Simulation summary

compound & space group & method & result \\
\hline
As$_{3}$Sc$_{4}$Te$_{3}$Y$_{2}$ & P-1 & r2SCAN meta-GGA & conventional cell volume 292.1 Å³; number of atoms in the cell 12 \\
Ge$_{4}$ScV & F222 & GGA-PBEsol & conventional cell volume 380.2 Å³; number of atoms in the cell 24; volume per atom 15.84 Å³ \\
NbN & Fm-3m & r2SCAN meta-GGA & conventional cell volume (8 atoms) 85.82 Å³ \\
AsF$_{5}$KORb & Imm2 & OFR2 & conventional cell volume (Z = 2) 288.1 Å³ \\
Au$_{2}$STe & Cmc2$_{1}$ & DFT-LDA & conventional cell volume 361.2 Å³; number of formula units Z 4 \\
K3La2CeTe6 & C2/m & r²SCAN+rVV10 & conventional cell volume (24 atoms) 915.6 Å³ \\
Ga2Al5BN8 & P3m1 & MACE-MPA-0 (machine-learned potential) & conventional cell volume (Z = 1) 165.9 Å³ \\
Zr3Ti2Mn3 & R3m & r2SCAN meta-GGA & conventional cell volume (hexagonal axes, 48 atoms) 857.8 Å³ \\
BaPd2O3 & Cmmm & r2SCAN meta-GGA & conventional cell volume (Z = 2) 193.7 Å³; volume per atom 16.14 Å³ \\
HfSiO$_{4}$ (hafnium orthosilicate) & Cmmm & GGA-PBEsol & conventional cell volume (Z = 2) 122.9 Å³ \\
Ba2Zn3GaSn4 & P-4m2 & SOGGA11 & conventional cell volume 278.2 Å³; number of formula units Z 1; volume per atom 27.82 Å³ \\
Ca$_{6}$Mg$_{2}$O & Fm-3m & GGA-PBEsol & conventional cell volume (Z = 4) 1042 Å³ \\
Ca$_{2}$HgPt$_{2}$ & Immm & PET-OMat-S (machine-learned potential) & conventional cell volume (10 atoms) 229.1 Å³ \\
NbTcZr & P4/nmm & r2SCAN meta-GGA & conventional cell volume 107.8 Å³; number of atoms in the cell 6; volume per atom 17.97 Å³ \\
AsBIn$_{3}$Sb$_{3}$ & Pm & DFT-LDA & conventional cell volume (Z = 1) 221.8 Å³ \\
CuNiPdSn$_{2}$ & P3m1 & r2SCAN meta-GGA & conventional cell volume (5 atoms) 86.23 Å³ \\
chalcopyrite CdGeAs2 & I-42d & SCAN & conventional cell volume (Z = 4) 402.6 Å³ \\
PbSi$_{6}$Sn & P-42m & SevenNet-l3i5 (machine-learned potential) & conventional cell volume 200.7 Å³; number of atoms in the cell 8 \\
Al$_{2}$Li$_{3}$NiO$_{6}$ & C2/m & PET-OMat-S (machine-learned potential) & conventional cell volume (Z = 2) 201.4 Å³; volume per atom 8.390 Å³ \\
AlCa$_{3}$Co$_{5}$Si$_{6}$ & Pmm2 & r2SCAN meta-GGA & conventional cell volume 227.7 Å³; number of atoms in the cell 15; volume per atom 15.18 Å³ \\
Cd$_{3}$SeTe$_{3}$Zn & R3m & r²SCAN+D3(BJ) & conventional cell volume (hexagonal axes) 750.3 Å³; number of formula units Z 3 \\
BiSbSe3 & C2/m & GGA-PBEsol & conventional cell volume 538.0 Å³; number of formula units Z 4 \\
Ti3Ru3C4 & P3m1 & r2SCAN meta-GGA & conventional cell volume (10 atoms) 123.4 Å³ \\
LaN$_{2}$STa & P4mm & r²SCAN+D4 & conventional cell volume 89.25 Å³; number of formula units Z 1 \\
AsGaN$_{2}$Sb$_{2}$ & P3m1 & HSE06 hybrid DFT & conventional cell volume (Z = 1) 112.1 Å³ \\
LuPO$_{4}$ (lutetium orthophosphate) & P4/nbm & WC & conventional cell volume 124.1 Å³; number of atoms in the cell 12; volume per atom 10.34 Å³ \\
TiMoWAl & P4mm & GGA-PBEsol & conventional cell volume 61.79 Å³; number of atoms in the cell 4 \\
LaYO$_{3}$ (lanthanum yttrium oxide) & P3m1 & GGA-PBEsol & conventional cell volume 73.32 Å³; number of formula units Z 1 \\
BiSeBr (bismuth selenobromide) & P2$_{1}$/m & DFT-LDA & conventional cell volume 179.3 Å³; number of formula units Z 2 \\
Al$_{8}$Ta$_{3}$Y & R3m & SOGGA & conventional cell volume (hexagonal axes, 36 atoms) 590.3 Å³ \\
TaMn2 & P63/mmc & MACE-MPA-0 (machine-learned potential) & conventional cell volume (12 atoms) 156.5 Å³ \\
Cd$_{4}$O$_{3}$Se & Cm & r2SCAN meta-GGA & conventional cell volume (16 atoms) 280.6 Å³ \\